Computed values

monoclinic C12H14CuO7P2 (C2/c, No. 15)
functional: r²SCAN+rVV10
electrons per atom (filled shells, Cu 3d): 9.2
band centre from the valence band top (filled shells, Cu 3d): -2.00 eV
electrons per atom (filled shells, H 1s): 0.6
band centre from the valence band top (filled shells, H 1s): -6.21 eV
electrons per atom (filled shells, C 2p): 2.9
band centre from the valence band top (filled shells, C 2p): -4.51 eV